First-principles data

At the DFT-r2SCAN level, Pd2NdO4 (#88) shows an electric field gradient Vzz at O of -9.60 ×10²¹ V/m², an oxygen electric field gradient (EFG) asymmetry parameter of 0.63, an O quadrupolar coupling constant CQ (absolute value) of 5.94 MHz and a highest zero-field quadrupole resonance frequency of the O nuclei of 1.67 MHz.
At the DFT-r2SCAN level, Sb on Si's site next to Te on Si's site in diamond cubic Si (Fd-3m) shows a transition level ε(3+/2+) measured from the VBM of -0.18 eV, a transition level ε(2+/1+) measured from the VBM of 0.09 eV and a transition level ε(1+/0) measured from the VBM of 0.71 eV.
According to DFT-r2SCAN, Nb2TiC3 (#164) has a density of 6.85 g/cm³, an energy relative to competing phases of 10 meV atom⁻¹, an atomization energy per atom of 7.50 eV per atom and a density of states at the Fermi level of 0.31 per eV per atom.
According to DFT-r2SCAN, RhRuTaMg (#216) has a resistivity temperature coefficient α at 300 K of 0.37 % per K, a ρ(77 K) of 1.9 μΩ cm, a lowest 8 nm nanowire resistivity among the three axes at 300 K of 84 μΩ cm, a current-weighted carrier mean free path ℓ (300 K) of 60 nm, a transport relaxation time τtr (Drude model, 300 K) of 120 fs and an electronic contribution to the thermal conductivity at 300 K (Wiedemann–Franz law) of 50 W m-1 K-1.
According to DFT-PBEsol, Sr2CN2H2 (#164) has a heat of formation of -0.8 eV per atom.
At the r2SCAN+U level, CrNaGe2O6 pyroxene shows an rms atomic displacement of sodium per Cartesian direction at 0 K of 0.065 Å, an rms atomic displacement of chromium per Cartesian direction at 0 K of 0.036 Å, an rms atomic displacement of germanium per Cartesian direction at 0 K of 0.035 Å and an rms atomic displacement of oxygen per Cartesian direction at 0 K of 0.056 Å.
At the r2SCAN+U level, the (110) facet of V2NiO6 (#15) (top layer O (out of VO2), then VO (out of VO2) and O) shows a surface energy σ of 0.4 J/m².
According to r2SCAN+rVV10, Tl2PbMgBr6 (P21/c) has an E_above_hull of 36 meV atom⁻¹, an atomization energy per atom of 3.04 eV per atom, a density of 5.87 g/cm³ and a formation energy per atom including spin-orbit coupling of -1.127 eV per atom.
According to DFT-r2SCAN, amorphous SiO2/largely crystalline HfO2 with an oxide layer of 50% W and 50% Zr (remark: a learned potential made the glass) has a change in threshold voltage of -0.053 V, an extra thickness of 3.527 Å and an energy difference ΔE per cation relative to the parent oxide crystal of 0.253 eV.
At the r2SCAN and r2SCAN+rVV10 level, Ga2Mg3Se6 (#146) shows a largest electro-optic tensor element rij of 2.59 pm/V, a largest product of the cubed refractive index and the Pockels coefficient of 31.2 pm/V and a max. EO figure of merit n³r/εr (εr parallel to the field) of 3.88 pm/V.
According to r2SCAN+rVV10, the (11-20) facet of WB2S4 (#160) has a surface energy σ of 1.7 J/m².
According to DFT-r2SCAN, ordered K0.5Na0.5O3 (#2) has an elastic stiffness constant C44 of 9.8 GPa, an elastic stiffness constant C55 of 10.9 GPa, an elastic stiffness constant C66 of 20.7 GPa, an elastic stiffness constant C14 of -0.1 GPa, an elastic stiffness constant C15 of 3.6 GPa and an elastic stiffness constant C16 of 6.1 GPa.
At the HSE06+BSE level, SbGaCl6 (#148) shows a binding energy of the lowest Q = 0 exciton of 0.456 eV, an E_opt (first bright exciton) of 2.713 eV and a refractive index at λ = 589 nm from the Bethe–Salpeter equation of 2.539.
At the r2SCAN+U shifted to the HSE06 gap level, VZnSF5 (#2) shows an absorption threshold for vertical transitions at α = 10 μm⁻¹ of 1.76 eV and an ideal PCE at 0.5 μm absorber thickness (direct transitions only) of 19.1 %.
At the DFT-r2SCAN level, PtMgBaGe2 (#119) shows a reflectivity at 450 nm of 46 %, a reflectivity at 550 nm of 49 %, a reflectivity at 633 nm of 44 % and a reflectivity at 650 nm of 44 %.
According to DFT-r2SCAN, ReNbCe2N6 (#14) has a reflectivity at 450 nm of 44 %, a reflectivity at 550 nm of 43 %, a reflectivity at 633 nm of 42 % and a reflectivity at 650 nm of 42 %.
According to DFT-r2SCAN, In2Pt (#225) has a B0 of 108 GPa.
According to DFT-r2SCAN, BiLa2NF (#119) has a ⟨V_Bader⟩(La) of 21.8 Å^3, a ⟨V_Bader⟩(Bi) of 47.9 Å^3, a ⟨V_Bader⟩(N) of 17.1 Å^3 and a ⟨V_Bader⟩(F) of 11.5 Å^3.
At the r2SCAN+U+rVV10 level, CoBr2·6H2O (#12) shows a largest spin magnetic moment in an atom-centered sphere of 2.61 Bohr magnetons.
According to PBE0, claudetite (As2O3) (structure from r2SCAN with the rVV10 vdW correction) has a calculated energy gap of 5.8 eV. As measured, As2O3 (P21/c) has a band gap of 4.0 eV (monoclinic).
According to r2SCAN+rVV10, Im-3m Nb(110) on P63/mcm Sc5Si3(10-10) has a work of interfacial separation of 3.85 J/m², a shortest nearest-neighbor distance across the interface of 2.57 Å and a work function of the film minus that of the substrate of 0.06 eV.
According to DFT-HSE06, HgBiCsTe3 (#63) has a calculated energy gap of 1.1 eV.
At the r2SCAN+rVV10 level, CdCl6 (#2) shows an electron effective mass m* of 0.75 m_e.
According to DFT-r2SCAN, VCoAs (F-43m) has a reflectivity at 450 nm of 51 %, a reflectivity at 550 nm of 48 %, a reflectivity at 633 nm of 46 % and a reflectivity at 650 nm of 46 %.